Na₆OTe₂ (P3̄m1), (101̄0)-oriented surface, 17.6 Å film by r2SCAN → surface electron affinity 2.9 eV
NdPdAs (P63/mmc) by HSE06 → undoped Seebeck coefficient with scattering by density of states (300 K) 112 μV/K, undoped Seebeck coefficient with scattering by density of states (600 K) 110 μV/K, undoped Seebeck coefficient with scattering by density of states (900 K) 87 μV/K